First-principles data

| Formula | Space group | System | Method | Remark | Result |
|---|---|---|---|---|---|
| Cu2ZnGeSe2S2 | Pmn21 | - | r2SCAN | - | energy of formation -0.50 eV/atom |
| Ga3AlN4 | P-43m, no. 215 | Ga-site Mg | r²SCAN with HSE06 band edges | further charges may be stable | transition level above valence band (0/-1) 0.67 eV; transition level below conduction band (0/-1) 2.96 eV |